DFT results

Pt3Ta in No. 59, temp. 600 K by r2SCAN (remark: metallic, and in good metals electrons carry most of the heat; by r2SCAN, their part is 22 W/(m K) at 300 K; the lattice part leaves out scattering by electrons, so may be too high) -> κL 2.9 W/m·K, lattice thermal conductivity κl in the absence of isotopic disorder 2.9 W/m·K, lattice thermal conductivity κL for 100 nm grains 2.6 W/m·K, lattice contribution to the thermal diffusivity 1.1 mm²/s, isochoric heat capacity per unit volume 2.64 MJ/(m³ K), heat-capacity-weighted anharmonic phonon linewidth as a percentage of frequency 2.2
V6ON5 in I4/mmm, on the lattice of Nb6ON5 by SCAN -> DOS within ~0.4 eV of EF 0.632 states/eV per atom, spin polarization P close to the Fermi level 7.96 %, largest local spin magnetic moment μ_spin 1.533 Bohr magnetons
CdMgSe2 in No. 115, substitutional indium on the cadmium site, at the chemical potential limit most favorable to the defect by r²SCAN+rVV10 with HSE06 band edges (remark: further charges may be stable) -> E_form at the VBM (q = +1) -1.51 eV, E_form at the VBM (q = -1) 3.76 eV
HfS3Te3Zr2 in No. 1, substitutional chlorine on the sulfur site (next to 2 Hf and 1 Zr), substituted fraction x = 1/12 by HSE06+D3(BJ) -> DOS within ~0.4 eV of EF 0.196 states/eV per atom
Tl2CdSiTe4 in I-42m, temperature: 300 by Boltzmann equation in r²SCAN+rVV10 -> κl,avg (300 K, phonon BTE, r2SCAN) 0.39 W/m·K, smallest principal value of the lattice thermal conductivity tensor at room temperature from the Boltzmann transport equation with r²SCAN 0.25 W/m·K, κL anisotropy (max/min) at room temperature from the r²SCAN phonon BTE 2.63, mode-averaged phonon linewidth normalized by frequency at room temperature in r2SCAN with van der Waals corrections 6.6 %, coherence fraction κC/(κP + κC) at room temperature in vdW-corrected r2SCAN 20 %
BaGa2Ni in No. 63 by r2SCAN (remark: metallic, and in good metals electrons carry most of the heat) -> K/G 2.06, longitudinal speed of sound 3.91 km s⁻¹, transverse acoustic velocity 2.12 km s⁻¹, average sound velocity 2.36 km s⁻¹, characteristic Debye temperature Θ 252 K, κph,min 0.58 W/m·K
Al4Au4Sr3(110) slab in No. 217 by r2SCAN -> surface energy σ 0.87 J m-2
Ba3N2Sb2Sr3 in No. 194 by r²SCAN+SOC (remark: The undoped crystal's own electrons and holes change the coefficient by 10 μV/K or more up to 10¹⁸ per cm³ at 900 K, and the second set's often at heavier doping and lower temperature too. Those values hang on the gap, and on giving electrons and holes the same relaxation time. r2SCAN usually makes a gap too narrow. HSE06 gives these bands a gap of 1.25 eV) -> a-axis Seebeck coefficient αa (undoped, T = 900 K) -112 μV K⁻¹, thermoelectric power of the undoped crystal parallel to the c axis at 600 K 225 μV K⁻¹, thermoelectric power of the undoped crystal parallel to the c axis at 900 K 141 μV K⁻¹
CoPTe(001) slab in No. 198, 8.6 Å thick film by PBEsol -> surface energy σ 1.01 J m-2
Fe4LaO12Sr3 in No. 229 by r²SCAN+U -> CIELAB lightness 50, CIE a* 0.00, CIELAB b* -12, C* (CIELAB color) 12
AgIn3P2Te2 in No. 115 by r²SCAN+rVV10 and r²SCAN -> elastic stiffness constant C11 91.4 GPa, elastic stiffness constant C12 29.8 GPa, elastic stiffness constant C13 47.0 GPa, elastic stiffness constant C33 76.5 GPa, elastic stiffness constant C44 23.1 GPa, elastic stiffness constant C66 13.3 GPa
AmFS in No. 129 by r2SCAN -> Am magnetic moment 5.68 Bohr magnetons, S magnetic moment -0.16 Bohr magnetons
CoMgO8P2Sr in No. 2 by r²SCAN+U -> mean Sr Bader volume 17.0 Å^3, mean Mg Bader volume 5.0 Å^3, mean Co Bader volume 9.2 Å^3, mean P Bader volume 2.8 Å^3, mean O Bader volume 14.6 Å^3
CaCrF5 in C2/c by r²SCAN+U shifted to the HSE06 gap -> direct absorption onset at α = 1 μm⁻¹ 6.87 eV, calculated absorption edge offset above Eg 1.69 eV, direct absorption onset at α = 10 μm⁻¹ 8.53 eV, α_dir(589 nm) 0.00 per μm, ideal PCE at 0.5 μm absorber thickness (direct transitions only) 0.0 %
Al3CuPtTi in No. 25 by HISS -> DOS within ~0.2 eV of EF 0.317 states/eV per atom
CuPS3 in No. 136, temp. 300 K by r2SCAN -> median mean free path of heat carriers 93 nm, median group velocity of heat-carrying phonons 2.3 km s⁻¹, thermal-conductivity-weighted median phonon lifetime 41 ps
BrF2Rb in No. 194 by r²SCAN shifted to the HSE06 gap -> direct absorption onset at α = 1 μm⁻¹ 6.91 eV, calculated absorption edge offset above Eg 2.31 eV, direct absorption onset at α = 10 μm⁻¹ 7.01 eV, α_dir(589 nm) 0.00 per μm, ideal PCE at 0.5 μm absorber thickness (direct transitions only) 0.0 %
Ag3F2S in No. 71 by optB88-vdW -> DOS within ~0.2 eV of EF 0.308 states/eV per atom
InNTi2 in No. 166 by r2SCAN -> lowest zone-center optical phonon frequency (negative if imaginary) 105.2 1/cm, e-ph resistivity at room temperature (I ∥ ab) 43.47 micro-ohm cm, c-axis electron-phonon resistivity at room temperature 39.58 micro-ohm cm, electron-phonon coupling constant λ 0.745, electronic mean free path at room temperature 5.564 nm
PbTe in No. 194, hole transport by HSE06+SOC -> Seebeck coefficient (1e+19 cm⁻³ doping, 900 K) 9 μV K⁻¹, Seebeck coefficient (1e+20 cm⁻³ doping, 900 K) 71 μV K⁻¹, Seebeck coefficient (1e+21 cm⁻³ doping, 900 K) 140 μV K⁻¹
BeHg2Te4Zn in No. 115 by r²SCAN+rVV10+SOC -> volume 29.5 Å³/atom
Ca6N5Ru in No. 63 by r2SCAN -> first-order pressure coefficient of the electronic gap -4.3 meV/GPa, calculated bandgap volume deformation potential αV 0.35 eV, calculated logarithmic volume derivative of the minimum direct bandgap 0.30 eV, log-log slope of magnetic moment versus volume 0.16, incompressibility K 81.9 GPa
LaGa4 in I4/mmm by r2SCAN -> Vzz at the La nucleus 2.01 ×10²¹ V/m², quadrupole asymmetry parameter for lanthanum 0.00, magnitude of the La quadrupole coupling constant 10.0 MHz, highest La NQR frequency 2.15 MHz
Ba2CeCu2S5 in No. 12 by r2SCAN -> NN Cu–S separation 2.31 angstrom, NN Ce–S separation 2.71 angstrom, NN Ba–S separation 3.09 angstrom
CHfSnTi in No. 164 by r2SCAN -> product of resistivity and electron mean free path along the least favourable axis 32.7 ×10⁻¹⁶ Ω m²
Nb4NiS8 in No. 194 by r2SCAN -> shear modulus 57.9 GPa, Young's modulus 140 GPa, Poisson's ratio ν 0.21, crystallographic density Dx 4.91 g cm⁻³, incompressibility K 74.8 GPa, universal anisotropy index A^U 0.58
CaPb2 in No. 166 by LAK -> DOS within ~0.2 eV of EF 0.176 states/eV per atom, mean magnitude of the group velocity on the Fermi surface 4.489 10⁵ m/s
I6InNaSn2 in No. 146 by r²SCAN+rVV10 -> energy above the ground-state hull 51 meV atom⁻¹, energy of cohesion 2.60 eV/atom, crystallographic density Dx 4.57 g cm⁻³, formation enthalpy with spin-orbit coupling -0.644 eV/atom
C7H8N4Te in No. 4, biaxial ε∥ = -1%, (010) plane by mBEEF (remark: doubtful) -> orientationally averaged effective hole mass (harmonic average) 8.371 m0
KZn2Br5 in P21/m by HSE06 -> calculated energy gap 4.37 eV
Y2PtSe in R-3m by r2SCAN -> ⟨q_Bader⟩(Y) 1.80 e, ⟨q_Bader⟩(Pt) -2.12 e, ⟨q_Bader⟩(Se) -1.49 e
ZnGa3ON3 in P1, C on O's site, site 1a at 0.16 0.83 0.45 by r²SCAN with HSE06 band edges (remark: further charges may be stable) -> ε(-/2-) − Ev 2.06 eV, Ec − ε(-/2-) 0.55 eV